With r²SCAN, we obtain for MoPd2Au (P4/mmm) a modulus of rigidity of 69.9 GPa, an E-modulus of 188 GPa, a ν of 0.34, a density of 13.5 g/cm3, a bulk modulus B of 196 GPa and a Ranganathan–Ostoja-Starzewski anisotropy index of 0.67.

Calculations on Ca2CoAl4Ge2 (I4/mmm) with r²SCAN yield a modulus of rigidity of 53.8 GPa, an E-modulus of 130 GPa, a ν of 0.21, a density of 3.85 g/cm3, a bulk modulus B of 74.3 GPa and a Ranganathan–Ostoja-Starzewski anisotropy index of 0.12.

Calculations on Ca12Ga8Al3Si12AsN36 (P1) with r²SCAN yield a modulus of rigidity of 90 GPa and an E-modulus of 229 GPa.

With r2SCAN+rVV10, we obtain for C4H12AlN (P21/c) a modulus of rigidity of 4.3 GPa, an E-modulus of 10.9 GPa, a ν of 0.29, a density of 1.06 g/cm3, a bulk modulus B of 8.3 GPa and a Ranganathan–Ostoja-Starzewski anisotropy index of 2.3.

Calculations on Zr5Se4 (I4/m) with r²SCAN yield a modulus of rigidity of 34 GPa and an E-modulus of 91 GPa.

Calculations on NiW2S6 (P-3m1) with r2SCAN+rVV10 yield a modulus of rigidity of 35 GPa and an E-modulus of 87 GPa.

Calculations on In2Bi (P63/mmc) with r²SCAN yield a modulus of rigidity of 6 GPa and an E-modulus of 17 GPa.

Calculations on ZnNi17O18(SeO3)2 (R-3m) with r2SCAN+U yield a modulus of rigidity of 50 GPa and an E-modulus of 134 GPa.

With r2SCAN+rVV10, we obtain for K2Te3 (Pnma) a modulus of rigidity of 10.0 GPa, an E-modulus of 25.3 GPa, a ν of 0.27, a density of 4.16 g/cm3, a bulk modulus B of 17.5 GPa and a Ranganathan–Ostoja-Starzewski anisotropy index of 0.86.

Calculations on Mn3SiB (Pm-3m) with r²SCAN yield a modulus of rigidity of 71 GPa and an E-modulus of 162 GPa.

Calculations on V8Mn2Fe (C2/m) with r²SCAN yield a modulus of rigidity of 81 GPa.

Calculations on Ni3Pt2Cu2 (C2/m) with r²SCAN yield a modulus of rigidity of 72.3 GPa, an E-modulus of 194 GPa, a ν of 0.34, a density of 13.4 g/cm3, a bulk modulus B of 200 GPa and a Ranganathan–Ostoja-Starzewski anisotropy index of 1.2.

Calculations on CeNiSn (Pnma) with r²SCAN yield a modulus of rigidity of 28.6 GPa, an E-modulus of 75.9 GPa, a ν of 0.33, a density of 8.13 g/cm3, a bulk modulus B of 71.9 GPa and a Ranganathan–Ostoja-Starzewski anisotropy index of 2.2.

With r²SCAN, we obtain for BaTi(AsO4)2 (C2/m) a modulus of rigidity of 40.3 GPa, an E-modulus of 98.4 GPa, a ν of 0.22, a density of 4.33 g/cm3, a bulk modulus B of 49.3 GPa and a Ranganathan–Ostoja-Starzewski anisotropy index of 0.99.

With r²SCAN, we obtain for Ni5GeAs (P4/mmm) a modulus of rigidity of 64.6 GPa, an E-modulus of 174 GPa, a ν of 0.35, a density of 8.78 g/cm3, a bulk modulus B of 192 GPa and a Ranganathan–Ostoja-Starzewski anisotropy index of 1.1.

Calculations on LaGaAl2 (Ama2) with r²SCAN yield a modulus of rigidity of 43.2 GPa, an E-modulus of 107 GPa, a ν of 0.23, a density of 4.92 g/cm3, a bulk modulus B of 65.9 GPa and a Ranganathan–Ostoja-Starzewski anisotropy index of 0.80.

Calculations on Sr2LuBiO6 (P21/c) with r²SCAN yield a modulus of rigidity of 73.1 GPa, an E-modulus of 186 GPa, a ν of 0.27, a density of 7.50 g/cm3, a bulk modulus B of 135 GPa and a Ranganathan–Ostoja-Starzewski anisotropy index of 0.08.

Calculations on ZrPd2Ag (Pmmn) with r²SCAN yield a modulus of rigidity of 53.4 GPa, an E-modulus of 144 GPa, a ν of 0.35, a density of 10.2 g/cm3, a bulk modulus B of 160 GPa and a Ranganathan–Ostoja-Starzewski anisotropy index of 0.49.

Calculations on As5Se8 (F-43m) with r2SCAN+rVV10 yield a modulus of rigidity of 7.1 GPa, an E-modulus of 20.0 GPa, a ν of 0.41, a density of 4.99 g/cm3, a bulk modulus B of 38.4 GPa and a Ranganathan–Ostoja-Starzewski anisotropy index of 0.77.

With r²SCAN, we obtain for LaCoIn2 (Cmcm) a modulus of rigidity of 32.5 GPa, an E-modulus of 84.5 GPa, a ν of 0.30, a density of 8.07 g/cm3, a bulk modulus B of 70.5 GPa and a Ranganathan–Ostoja-Starzewski anisotropy index of 1.3.

Calculations on BaAu2InGe (P4/nmm) with r²SCAN yield a modulus of rigidity of 26.0 GPa, an E-modulus of 69.3 GPa, a ν of 0.33, a density of 9.84 g/cm3, a bulk modulus B of 68.7 GPa and a Ranganathan–Ostoja-Starzewski anisotropy index of 0.54.

With r²SCAN, we obtain for BaSrZnWO6 (F-43m) a modulus of rigidity of 67.5 GPa, an E-modulus of 176 GPa, a ν of 0.30, a density of 7.29 g/cm3, a bulk modulus B of 148 GPa and a Ranganathan–Ostoja-Starzewski anisotropy index of 0.43.

Calculations on orthorhombic Sr2Si with r²SCAN yield a modulus of rigidity of 19 GPa and an E-modulus of 47 GPa.

Calculations on Sr6In2N (Fm-3m) with r²SCAN yield a modulus of rigidity of 17 GPa and an E-modulus of 41 GPa.

Calculations on Y3O (P6322) with r²SCAN yield a modulus of rigidity of 40.0 GPa, an E-modulus of 101 GPa, a ν of 0.26, a density of 5.02 g/cm3, a bulk modulus B of 69.1 GPa and a Ranganathan–Ostoja-Starzewski anisotropy index of 0.14.

With r2SCAN+rVV10, we obtain for InIrF6 (C2/m) a modulus of rigidity of 23.1 GPa, an E-modulus of 60.7 GPa, a ν of 0.31, a density of 6.68 g/cm3, a bulk modulus B of 39.4 GPa and a Ranganathan–Ostoja-Starzewski anisotropy index of 16.

When ZnO (wurtzite, P63mc) is measured, the Young's modulus is 124 GPa (Voigt average from measured single-crystal stiffnesses), the Poisson's ratio is 0.357 (single crystal, 293 K, Hill average from single-crystal constants, ultrasonic pulse) and the bulk modulus is 142.4 GPa. When ZnO (zincite, P63mc) is measured, the shear modulus is 44.2 GPa (polycrystal, 298 K, 99% dense, ultrasonic interferometry) and the density is 5.6 g/cm³. With r²SCAN, we obtain for ZnO (P63mc) a modulus of rigidity of 41.6 GPa, an E-modulus of 114 GPa, a ν of 0.37, a density of 5.73 g/cm3, a bulk modulus B of 150 GPa and a Ranganathan–Ostoja-Starzewski anisotropy index of 0.20.

With r²SCAN, we obtain for Y2Au3Si2 (C2/m) a modulus of rigidity of 49.7 GPa, an E-modulus of 130 GPa, a ν of 0.31, a density of 10.1 g/cm3, a bulk modulus B of 114 GPa and a Ranganathan–Ostoja-Starzewski anisotropy index of 0.18.

Calculations on YMg3Ag2 (P63/mmc) with r²SCAN yield a modulus of rigidity of 25.4 GPa, an E-modulus of 66.6 GPa, a ν of 0.31, a density of 4.85 g/cm3, a bulk modulus B of 58.9 GPa and a Ranganathan–Ostoja-Starzewski anisotropy index of 0.13.

Calculations on TlLaP2S6 (P21/c) with r2SCAN+rVV10 yield a modulus of rigidity of 13.1 GPa, an E-modulus of 34.3 GPa, a ν of 0.31, a density of 4.13 g/cm3, a bulk modulus B of 29.6 GPa and a Ranganathan–Ostoja-Starzewski anisotropy index of 1.5.

Calculations on Zr5Al2Sn (I4/mcm) with r²SCAN yield a modulus of rigidity of 57.4 GPa, an E-modulus of 145 GPa, a ν of 0.27, a density of 6.08 g/cm3, a bulk modulus B of 104 GPa and a Ranganathan–Ostoja-Starzewski anisotropy index of 0.43.

In experiments on Na2Po (Fm-3m), the density is 4.08 g/cm³ (fluorite type, calculated from lattice parameter). With r2SCAN+rVV10, we obtain for Na2Po (Fm-3m) a modulus of rigidity of 10.8 GPa, an E-modulus of 27.2 GPa, a ν of 0.26, a density of 4.15 g/cm3, a bulk modulus B of 19.1 GPa and a Ranganathan–Ostoja-Starzewski anisotropy index of 0.03.